We ran PET-OMAD-S (machine-learned potential) on Sc4GeSe3 in No. 13 and found that its unit-cell volume (Z = 2) is 317.8 Å³ and its volume per atom is 19.86 Å³.
We ran r²SCAN on TiV2Re in No. 225 and found that its conventional cell volume is 228.6 Å³ and its number of formula units Z is 4.
We ran PBE on BaSr2Ti3O9 in No. 65 and found that its unit cell volume is 374.9 Å³, its number of atoms in the cell is 30 and its volume per atom is 12.50 Å³.
When Ni2SnSb in P-6m2 is calculated with LAK, the volume of the unit cell (Z = 1) is 71.73 Å³.
We ran r²SCAN on Tm2Au in No. 62 and found that its unit cell volume is 296.8 Å³, its number of formula units Z is 4 and its volume per atom is 24.73 Å³.
When PdBi in No. 129 is calculated with optB86b-vdW, the volume of the unit cell (Z = 2) is 95.40 Å³ and the volume per atom is 23.85 Å³.
When ErCl3 in No. 12 is calculated with r²SCAN+D3, the unit-cell volume (16 atoms) is 470.7 Å³.
When ZrNb3C4 in No. 47 is calculated with r²SCAN, the unit cell volume is 93.25 Å³ and the number of formula units Z is 1.
When Ti2WC3 in I4/mmm is calculated with MACE-MPA-0 (machine-learned potential), the unit cell volume is 122.5 Å³ and the number of atoms in the cell is 12.
We ran MACE-MPA-0 (machine-learned potential) on TaW3 in No. 63 and found that its volume of the conventional unit cell (16 atoms) is 264.4 Å³.
When Ta3RuV2N6 in No. 174 is calculated with r²SCAN, the volume of the conventional unit cell (12 atoms) is 126.6 Å³.
When Zr5NbB3C2 in No. 12 is calculated with HSE06, the cell volume (22 atoms) is 320.3 Å³.
When Li7PbSi2 in Cmmm is calculated with r²SCAN, the cell volume V is 316.0 Å³ and the number of formula units Z is 2.
We ran PBEsol on LuTiGa in P4/nmm and found that its unit cell volume is 119.0 Å³, its number of formula units Z is 2 and its volume per atom is 19.83 Å³.
We ran WC on YTi3N4 in No. 221 and found that its unit cell volume is 85.34 Å³ and its number of formula units Z is 1.
When InAlSb2 in No. 186 is calculated with r²SCAN+D3(BJ), the conventional cell volume is 236.1 Å³ and the number of formula units Z is 2.
When In2Ga4PAs5 in No. 6 is calculated with SevenNet-l3i5 (machine-learned potential), the cell volume is 301.4 Å³, the number of formula units Z is 1 and the volume per atom is 25.11 Å³.
We ran PBEsol on La2YC3O9F3 in No. 38 and found that its cell volume (Z = 2) is 421.3 Å³.
When As3Se4 in R-3m is calculated with rev-vdW-DF2, the volume of the conventional unit cell (hexagonal axes) is 486.5 Å³ and the number of formula units Z is 3.
When InAuSb2 in P3m1 is calculated with PET-OMat-S (machine-learned potential), the unit cell volume (4 atoms) is 132.3 Å³ and the volume per atom is 33.07 Å³.
We ran r²SCAN on Ga3BN4 in P63mc and found that its unit-cell volume (Z = 2) is 157.4 Å³.
We ran r²SCAN+rVV10 on Tl3InCl4 in No. 229 and found that its cell volume (16 atoms) is 435.0 Å³.
We ran HISS on FeIn3 in No. 136 (remark: doubtful: a missing or small moment may come from starting with too little spin, or none) and found that its volume of the unit cell (Z = 4) is 324.9 Å³ and its volume per atom is 20.31 Å³.
We ran PET-OMAD-S (machine-learned potential) on InGaPSb in No. 156 and found that its cell volume (4 atoms) is 107.4 Å³.